Computed values

Calculations on Er4Rh7Sb6 (Im-3m, no. 229) with r2SCAN yield a volume of 19.3 Å³/atom.
Calculations on Y2ScRu2 (Immm, no. 71) with r2SCAN yield a unscreened plasma energy of free electrons of 3.54 eV, a least unscreened plasma energy over polarisations of 3.24 eV, a lowest plasmon of 9.70 eV, a sunlight absorbed by an opaque piece of 43 %, a daylight through a 10 nm film of 20 % and a width of hyperbolic range of 0.00 eV.
When Ta2N (P63/mmc) is measured, the Young's modulus is 400 GPa (film, vacuum annealed at 600 C, on sapphire, nanoindentation). Calculations on Ta2N (P-31m) with r2SCAN yield a shear modulus of 163 GPa and a Young's modulus of 415 GPa.
With r2SCAN, we obtain for NbV8Mo3 (P3m1, no. 156) a field gradient Vzz (Nb) of 1.71 ×10²¹ V/m², a field gradient's asymmetry (Nb) of 0.00, a quadrupole coupling size (Nb) of 13.2 MHz and a highest NQR line (Nb) of 2.20 MHz.
Calculations on Y5Al2 (Ibam, no. 72) with r2SCAN yield a net magnetic moment of 0.00 μB/atom.
Calculations on Sc2InO (R-3m, no. 166) with r2SCAN yield a lowest optical phonon at the zone centre (negative if imaginary) of 102.2 cm⁻¹, a resistivity from phonons at 300 K (in the basal plane) of 12.60 μΩ cm, a resistivity from phonons at 300 K (along c) of 61.01 μΩ cm, an electron-phonon coupling constant λ of 0.240 and an electrons' mean free path at 300 K of 13.16 nm.
With MS1, we obtain for LiPbF3 (R3m, no. 160) a formation energy of -2.52 eV/atom.
Calculations on RuCu3Ni2 (P3m1) with LAK yield a net magnetic moment of 0.45 μB/atom.
Calculations on the (10-1) surface of C17H9Cl2NO3Pb (P-1) (ending in HCl (out of C2OH2Cl) over H (out of CH2), CH (out of CH2), C2OH (out of C2OH2Cl) and C) with r2SCAN+rVV10 yield a tensile surface stress averaged over directions of 0.1 N/m.
Calculations on holes in calcite-type aluminium orthoborate with r2SCAN + spin-orbit coupling yield a Seebeck coefficient at 900 K (doping 1e+18 per cm³) of 837 μV/K, a Seebeck coefficient at 900 K (doping 1e+19 per cm³) of 639 μV/K, a Seebeck coefficient at 900 K (doping 1e+20 per cm³) of 442 μV/K and a Seebeck coefficient at 900 K (doping 1e+21 per cm³) of 252 μV/K.
Calculations on potassium metathioborate (R-3c, no. 167) with r2SCAN (remark: without LO-TO splitting) yield a highest zone-center phonon frequency of 952 cm-1.
With r2SCAN, we obtain for Sr2NdCu2NbO8 (I4/mcm, no. 140) an electron density of states mass of 1.7 m_e, an effective density of conduction states at 300 K of 5.3e+19 per cm³, a distance to the next conduction band of its spin of 0.03 eV, a hole mass of 0.64 m_e, a hole density of states mass of 3.2 m_e and an effective density of valence states at 300 K of 1.5e+20 per cm³.
With r2SCAN+U, we obtain for Cu2FeF6 (P21/c, no. 14) a volume of 11.6 Å³/atom.
With r2SCAN, we obtain for KHg4Bi3 (P4/mmm, no. 123) a density of states within about 0.4 eV of the Fermi level of 0.363 states/eV per atom.
With r2SCAN, we obtain for crystalline Ir3Hf/amorphous HfO2, interfacial oxygen 7 nm⁻² (remark: a learned potential made the glass; this method failed its lab check) an effective work function of 5.236 eV.
Calculations on Nd_Sr in SrZr4(AsO4)6 (R-3, no. 148) (in the growth limit that most favours this defect) with r2SCAN with HSE06 band edges yield a formation energy with Fermi level at valence band top (charge +1) of -2.06 eV, a formation energy with Fermi level at valence band top (charge 0) of 2.55 eV and a formation energy with Fermi level at valence band top (charge -1) of 5.89 eV.
Calculations on Sc2HfTe4 (C2/m, no. 12) with r2SCAN+rVV10 yield a shear modulus of 34.3 GPa, a Young's modulus of 85.6 GPa, a Poisson ratio of 0.25, a density of 6.64 g/cm³, a hydrostatic bulk modulus of 55.9 GPa and a universal anisotropy index of 0.65.
With r2SCAN, we obtain for MgAu5 (C2/m, no. 12) a permittivity at 633 nm (ε1) of -13 and a permittivity at 633 nm (ε2) of 6.2.
Calculations on anhydrous magnesium perchlorate (P21/c, no. 14) with r2SCAN yield a bulk modulus of 35 GPa.
Calculations on K3NaOs2O9 (P63/mmc, no. 194) with r2SCAN yield a states at the Fermi level of 0.13 per eV per atom.
Calculations on Cs2PaI2Cl4 (I4/mmm, no. 139) with r2SCAN+rVV10 yield a mean Bader charge (Cs) of 0.87 e, a mean Bader charge (Pa) of 2.34 e, a mean Bader charge (I) of -0.61 e and a mean Bader charge (Cl) of -0.71 e.
Calculations on C24H18CuN8O2 (P-1, no. 2) with r2SCAN+rVV10 yield an elastic constant (C44) of 16.9 GPa, an elastic constant (C55) of 6.5 GPa, an elastic constant (C66) of 7.1 GPa, an elastic constant (C14) of 0.2 GPa, an elastic constant (C15) of -0.3 GPa and an elastic constant (C16) of -0.3 GPa.
Calculations on Sn2Nb2O7 (C2/m, no. 12) with r2SCAN yield an electrons per atom (filled shells, O 2p) of 4.8 and a band centre from the valence band top (filled shells, O 2p) of -4.21 eV.
With r2SCAN with HSE06 band edges, we obtain for V_O in CaMg3(CO3)4 (R32, no. 155) (Wyckoff position 18f (0.01, 0.21, 0.18), at the chemical potential limit most favorable to the defect) (remark: further charges may be stable) a formation energy with Fermi level at valence band top (charge +2) of -2.62 eV, a formation energy with Fermi level at valence band top (charge +1) of -0.04 eV, a formation energy with Fermi level at valence band top (charge 0) of 2.48 eV, a formation energy with Fermi level at valence band top (charge -1) of 8.26 eV and a formation energy with Fermi level at valence band top (charge -2) of 14.75 eV.
Calculations on W_Ta in Li4Ta3NbO12 (R3, no. 146) (Wyckoff site 3a, x = 0, y = 0, z = 0.39) with r2SCAN with HSE06 band edges yield a unpaired electrons (charge +1) of 0.00, a unpaired electrons (charge 0) of 1, a unpaired electrons (charge -1) of 2 and a unpaired electrons (charge -2) of 3.
When Mg2GeO4 (Pnma) is measured, the density is 4.029 g/cm³ (olivine, single crystal, 298 K). Calculations on Mg2GeO4 (Pnma) with r2SCAN yield an energy above hull of 18 meV/atom, a cohesive energy of 5.22 eV/atom and a density of 4.04 g/cm³.
Calculations on InAl2P2Sb (Cm, no. 8) with PBEsol yield a transverse speed of sound in a polycrystal of 2.900 km/s and an elastic Debye temperature of 330.6 K.
With r2SCAN shifted to the HSE06 gap, we obtain for La(SeH)2Cl (P21/m, no. 11) a refractive index at long wavelengths of 2.14, an electronic permittivity of 4.59, a refractive index at 589 nm of 2.23, a birefringence at long wavelengths of 0.026, a birefringence at 589 nm of 0.047 and a Abbe number of 17.
Calculations on Pb3SnTe4 (Pmn21) with r2SCAN+rVV10 yield a hole mass (along c) of 0.20 m_e, a hole mass (along b) of 0.54 m_e and a hole mass (along a) of 1.7 m_e.
Calculations on Y2NiAg (P4/mmm) with r2SCAN yield a reflectance (450 nm) of 39 %, a reflectance (550 nm) of 44 %, a reflectance (633 nm) of 45 % and a reflectance (650 nm) of 46 %.
Calculations on SnNb2GaSb2 (P-4m2) with PET-OMat-S (machine-learned potential) (remark: without LO-TO splitting) yield a highest zone-center phonon frequency of 218 cm-1.
Calculations on BaMg2S3 (Immm, no. 71) with r2SCAN yield an electron Frohlich coupling of 2.02, an electron polaron binding of 72 meV, an electron polaron mass of 0.68 m_e, a hole Frohlich coupling of 2.33, a hole polaron binding of 83 meV and a hole polaron mass of 0.95 m_e.